Computed values

Q: What does r²SCAN+rVV10 give for the SrFI/GaSe vdW heterojunction?
A: The interlayer binding energy per unit area is 9.94 meV/Å², the interlayer spacing is 3.73 angstrom and the interface dipole barrier is -0.0423 eV.

Task: estimate the r²SCAN+rVV10 result for MoS2 on ZrSSe.
Answer: interlayer binding energy per unit area 15.7 meV/Å², interlayer spacing 3.38 angstrom and interface dipole barrier -0.0276 eV

Task: estimate the r²SCAN+rVV10 result for the PbBi2Te4/Bi2Te2S vdW heterojunction.
Answer: interlayer binding energy per unit area 14.32 meV/Å² and interlayer spacing 3.581 angstrom

Q: What does r²SCAN+rVV10 give for PtSe2 on GeSe?
A: The interlayer binding energy per unit area is 20.2 meV/Å², the interlayer spacing is 3.19 angstrom and the interface dipole barrier is 0.148 eV.

Task: estimate the r²SCAN+rVV10 result for the PtSTe/WTe2 vdW heterojunction.
Answer: interlayer binding energy per unit area 15.7 meV/Å², interlayer spacing 3.89 angstrom and interface dipole barrier 0.0186 eV

Q: What does r²SCAN+rVV10 give for the InSe/GeBi2Te4 vdW heterojunction?
A: The interlayer binding energy per unit area is 12.85 meV/Å² and the interlayer spacing is 3.588 angstrom.

Q: What does r²SCAN+rVV10 give for the HfS2/SbI3 vdW heterojunction?
A: The interlayer binding energy per unit area is 11.2 meV/Å², the interlayer spacing is 3.54 angstrom and the interface dipole barrier is 0.0794 eV.

Q: What does r²SCAN+rVV10 give for the BN/GeH vdW heterojunction?
A: The interlayer binding energy per unit area is 10.0 meV/Å², the interlayer spacing is 2.65 angstrom and the interface dipole barrier is -0.118 eV.

Q: What does r²SCAN+rVV10 give for the SnS2/BiOI vdW heterojunction?
A: The interlayer binding energy per unit area is 11.58 meV/Å², the interlayer spacing is 3.646 angstrom and the interface dipole barrier is 0.047 eV.

Task: estimate the r²SCAN+rVV10 result for the PtTe2/In2Se3-up vdW heterojunction (remark: unreliable, as it has next to no gap).
Answer: interlayer binding energy per unit area 15.0 meV/Å², interlayer spacing 3.53 angstrom and interface dipole barrier -0.409 eV

Task: estimate the r²SCAN+rVV10 result for the SnSe2/ZrNI vdW heterojunction.
Answer: interlayer binding energy per unit area 13.5 meV/Å², interlayer spacing 3.69 angstrom and interface dipole barrier 0.0535 eV

Task: estimate the r²SCAN+rVV10 result for the HgI2/GaS vdW heterojunction.
Answer: interlayer binding energy per unit area 9.38 meV/Å² and interlayer spacing 3.582 angstrom

Q: What does r²SCAN+rVV10 give for the PtSTe/MoxW1−xSe2 (x = 0.75) vdW heterojunction?
A: The interlayer binding energy per unit area is 16.02 meV/Å², the interlayer spacing is 3.689 angstrom and the interface dipole barrier is -0.095 eV.

Q: What does r²SCAN+rVV10 give for HfSeS on MoTeSe?
A: The interlayer binding energy per unit area is 15.44 meV/Å², the interlayer spacing is 3.424 angstrom and the interface dipole barrier is 0.022 eV.

Q: What does r²SCAN+rVV10 give for Mo0.5W0.5Te2 on PtSSe?
A: The interlayer binding energy per unit area is 15.80 meV/Å², the interlayer spacing is 3.69 angstrom and the interface dipole barrier is -0.059 eV.

Task: estimate the r²SCAN+rVV10 result for the Bi2Te3/MgAl2Se4 vdW heterojunction.
Answer: interlayer binding energy per unit area 12.1 meV/Å², interlayer spacing 3.63 angstrom and interface dipole barrier 0.108 eV

Task: estimate the r²SCAN+rVV10 result for SiH on antimonene.
Answer: interlayer binding energy per unit area 7.35 meV/Å², interlayer spacing 2.981 angstrom and interface dipole barrier -0.058 eV

Q: What does r²SCAN+rVV10 give for the WTe2/ZrS2 vdW heterojunction (remark: unreliable, as it has next to no gap)?
A: The interlayer binding energy per unit area is 15.98 meV/Å², the interlayer spacing is 3.562 angstrom and the interface dipole barrier is -0.286 eV.

Q: What does r²SCAN+rVV10 give for the PtTeS/PbI2 vdW heterojunction?
A: The interlayer binding energy per unit area is 11.2 meV/Å², the interlayer spacing is 3.50 angstrom and the interface dipole barrier is 0.198 eV.

Q: What does r²SCAN+rVV10 give for the MoTeSe/HfS2 vdW heterojunction?
A: The interlayer binding energy per unit area is 15.72 meV/Å², the interlayer spacing is 3.366 angstrom and the interface dipole barrier is -0.059 eV.